Formula; Symmetry; Functional; Result
Ca4Au5In; P4/mmm; r2SCAN; states at Fermi level with spin-orbit coupling 0.46 per eV per atom
AuGeTe; #1; r²SCAN+rVV10; states at Fermi level with spin-orbit coupling 0.05 per eV per atom
Y2Pt8Sb; Amm2; r2SCAN; states at Fermi level with spin-orbit coupling 0.43 per eV per atom
Hf2Au3; #129; r2SCAN; states at Fermi level with spin-orbit coupling 0.27 per eV per atom
PtZnIn; #189; r2SCAN; states at Fermi level with spin-orbit coupling 0.27 per eV per atom
CePa9O20; #2; r2SCAN; states at Fermi level with spin-orbit coupling 0.93 per eV per atom
Y4SiTe3; Cmmm; r²SCAN+rVV10; states at Fermi level with spin-orbit coupling 0.39 per eV per atom
Y5ScIr6; #65; r2SCAN; "states at Fermi level with spin-orbit coupling 0.29 per eV per atom; cohesive energy with spin-orbit coupling 6.08 eV/atom"
ErCu4Au; #216; r2SCAN; states at Fermi level with spin-orbit coupling 0.54 per eV per atom
WCrCo2; P4/mmm; r2SCAN; "states at Fermi level with spin-orbit coupling 0.53 per eV per atom; cohesive energy with spin-orbit coupling 4.86 eV/atom"
KTl2S2; #166; r²SCAN+rVV10; states at Fermi level with spin-orbit coupling 0.26 per eV per atom
SrNiPtGa2; #129; r2SCAN; states at Fermi level with spin-orbit coupling 0.48 per eV per atom
MnCu5Sn2; #123; r2SCAN; states at Fermi level with spin-orbit coupling 0.28 per eV per atom
La3Pd2PtIn3; #189; r2SCAN; states at Fermi level with spin-orbit coupling 0.85 per eV per atom
Y2Ni4AuAs3; P-4m2; r2SCAN; states at Fermi level with spin-orbit coupling 0.55 per eV per atom
Zr2Cu2SnSiAs2; #115; r2SCAN; states at Fermi level with spin-orbit coupling 0.14 per eV per atom
Ba3AuN; #11; r²SCAN+rVV10; states at Fermi level with spin-orbit coupling 0.52 per eV per atom
Ni8SbP2; C2/m; r2SCAN; states at Fermi level with spin-orbit coupling 0.45 per eV per atom
Ba2Ir3CuSn4; #115; r2SCAN; states at Fermi level with spin-orbit coupling 0.69 per eV per atom
NaAcCd2O4; #139; r2SCAN; states at Fermi level with spin-orbit coupling 0.009 per eV per atom
ThAs; #221; r2SCAN; states at Fermi level with spin-orbit coupling 0.52 per eV per atom
NiIr3; #123; r2SCAN; "states at Fermi level with spin-orbit coupling 0.98 per eV per atom; cohesive energy with spin-orbit coupling 5.92 eV/atom"
Y6Mg5Au; Cmmm; r2SCAN; states at Fermi level with spin-orbit coupling 0.82 per eV per atom
CsRb2NpBr8; P2/m; r²SCAN+rVV10; states at Fermi level with spin-orbit coupling 0.33 per eV per atom